Computed values

Q: What does r2SCAN+rVV10 give for Bi4GeS7 (Cm)?
A: The average atomic basin volume of bismuth from Bader analysis is 22.3 Å3, the average atomic basin volume of germanium from Bader analysis is 16.8 Å3 and the average atomic basin volume of sulfur from Bader analysis is 27.1 Å3.